LaIrGaN in P4/nmm / r2SCAN / CIE 1976 lightness 62 / a* (CIELAB colour) -4 / CIELAB b* -8 / CIE 1976 a,b chroma 9
monoclinic AlZn6AuBa2 in C2/m / r2SCAN / CIE 1976 lightness 82 / a* (CIELAB colour) 4 / CIELAB b* 2 / CIE 1976 a,b chroma 4
trigonal Ga6RuCa2 in P-3m1 / r2SCAN / CIE 1976 lightness 83 / a* (CIELAB colour) 0.00 / CIELAB b* 4 / CIE 1976 a,b chroma 4
NbRuSi in Ima2 / r2SCAN / CIE 1976 lightness 80 / a* (CIELAB colour) 0.00 / CIELAB b* 2 / CIE 1976 a,b chroma 2
orthorhombic PdCuO2 in Pmmm / r²SCAN+U / CIE 1976 lightness 64 / a* (CIELAB colour) -1 / CIELAB b* 13 / CIE 1976 a,b chroma 13
Sr3Pt4Ga2 in C2/m / r2SCAN / CIE 1976 lightness 76 / a* (CIELAB colour) 1 / CIELAB b* 1 / CIE 1976 a,b chroma 1
tetragonal Pd6NiFe in P4/mmm / r2SCAN / CIE 1976 lightness 86 / a* (CIELAB colour) 2 / CIELAB b* 4 / CIE 1976 a,b chroma 4
monoclinic Mg4Y3S8 in C2/m / r2SCAN / CIE 1976 lightness 45 / a* (CIELAB colour) -3 / CIELAB b* -5 / CIE 1976 a,b chroma 6
ZrCuGa5 in P4/mmm / r2SCAN / CIE 1976 lightness 84 / a* (CIELAB colour) 1 / CIELAB b* 2 / CIE 1976 a,b chroma 3
Ca2RuSn2 in C2/m / r2SCAN / CIE 1976 lightness 74 / a* (CIELAB colour) -1 / CIELAB b* 1 / CIE 1976 a,b chroma 1
tetragonal BiZn2Pd5Ca2 in P4/mbm / r2SCAN / CIE 1976 lightness 80 / a* (CIELAB colour) 2 / CIELAB b* 1 / CIE 1976 a,b chroma 2
Sc4BBr5 in C2/m / r2SCAN / CIE 1976 lightness 54 / a* (CIELAB colour) 5 / CIELAB b* 9 / CIE 1976 a,b chroma 11